Computed values

## Y₆As₃P₂Te (C2/m)
r2SCAN meta-GGA results
E_hull: 22 meV/atom
cohesive energy (E_coh): 5.35 eV/atom
N(E_F): 0.17 per eV per atom
Sommerfeld parameter γ from the bare DOS at E_F: 4.8 mJ/(mol K²)
crystal density: 5.29 g/cm^3
formation energy with SOC: -1.813 eV/atom

## Sc5AuGa2 (I4/mcm)
r2SCAN meta-GGA results
E_hull: 49 meV/atom
cohesive energy (E_coh): 4.28 eV/atom
N(E_F): 0.82 per eV per atom
Sommerfeld parameter γ from the bare DOS at E_F: 15.36 mJ/(mol K²)
crystal density: 5.58 g/cm^3
formation energy with SOC: -0.637 eV/atom

## monoclinic PrMn₇O₁₂
r²SCAN+U results
E_hull: 12 meV/atom
N(E_F): 0.14 per eV per atom
Sommerfeld parameter γ from the bare DOS at E_F: 6.6 mJ/(mol K²)
crystal density: 5.70 g/cm^3
net magnetic moment excluding 4f moments: 28.00 μB per formula unit

## TiPtCuAu intermetallic (I-4m2)
r2SCAN meta-GGA results
E_hull: 82 meV/atom
cohesive energy (E_coh): 4.93 eV/atom
N(E_F): 0.40 per eV per atom
Sommerfeld parameter γ from the bare DOS at E_F: 3.76 mJ/(mol K²)
crystal density: 14.14 g/cm^3
formation energy with SOC: -0.526 eV/atom

## nickel aluminum antimonide Ni₅AlSb (P4/mmm)
r2SCAN meta-GGA results
E_hull: 49 meV/atom
cohesive energy (E_coh): 4.47 eV/atom
N(E_F): 0.33 per eV per atom
Sommerfeld parameter γ from the bare DOS at E_F: 5.46 mJ/(mol K²)
crystal density: 8.15 g/cm^3
formation energy with SOC: -0.264 eV/atom

## Sr₂Zn₇ intermetallic (R-3m)
r2SCAN meta-GGA results
E_hull: 46 meV/atom
cohesive energy (E_coh): 1.75 eV/atom
N(E_F): 0.40 per eV per atom
Sommerfeld parameter γ from the bare DOS at E_F: 8.55 mJ/(mol K²)
crystal density: 5.98 g/cm^3

## Na3Ag2Cl6 (R-3m)
r²SCAN+rVV10 results
E_hull: 46 meV/atom
cohesive energy (E_coh): 3.02 eV/atom
N(E_F): 0.63 per eV per atom
Sommerfeld parameter γ from the bare DOS at E_F: 16.3 mJ/(mol K²)
crystal density: 3.43 g/cm^3

## copper tantalum sulfide Cu₂TaS₄ (P-42m)
r²SCAN+rVV10 results
E_hull: 108 meV/atom
cohesive energy (E_coh): 4.76 eV/atom
N(E_F): 0.43 per eV per atom
Sommerfeld parameter γ from the bare DOS at E_F: 7.14 mJ/(mol K²)
crystal density: 4.86 g/cm^3
formation energy with SOC: -0.627 eV/atom

## Ba₂Pd₂Bi₃ intermetallic (Cmcm)
r²SCAN+rVV10 results
E_hull: 98 meV/atom
cohesive energy (E_coh): 3.72 eV/atom
N(E_F): 0.37 per eV per atom
Sommerfeld parameter γ from the bare DOS at E_F: 6.09 mJ/(mol K²)
crystal density: 8.98 g/cm^3
formation energy with SOC: -0.703 eV/atom

## ZrAuAl₂ intermetallic (Cmcm)
r2SCAN meta-GGA results
E_hull: 50 meV/atom
cohesive energy (E_coh): 4.66 eV/atom
N(E_F): 0.58 per eV per atom
Sommerfeld parameter γ from the bare DOS at E_F: 5.44 mJ/(mol K²)
crystal density: 8.00 g/cm^3
formation energy with SOC: -0.611 eV/atom

## BaPdCuGa intermetallic (R3m)
r2SCAN meta-GGA results
E_hull: 48 meV/atom
cohesive energy (E_coh): 3.70 eV/atom
N(E_F): 0.63 per eV per atom
Sommerfeld parameter γ from the bare DOS at E_F: 5.92 mJ/(mol K²)
crystal density: 6.70 g/cm^3

## GdB12 (Fm-3m)
r2SCAN meta-GGA results
E_hull: 14 meV/atom
cohesive energy (E_coh): 6.28 eV/atom
N(E_F): 0.08 per eV per atom
Sommerfeld parameter γ from the bare DOS at E_F: 2.3 mJ/(mol K²)
crystal density: 4.50 g/cm^3
lab value: density = 4.475 g/cm³ (cubic, theoretical density)